## Ba2Ca2Zn (space group I4/mmm)
DFT-r2SCAN results
volume-specific absorption cross-section σ_abs/V of a small sphere in H₂O (400–700 nm): 50 μm²/μm³
volume-specific absorption cross-section σ_abs/V of a small sphere in H₂O (700–1350 nm): 7.2 μm²/μm³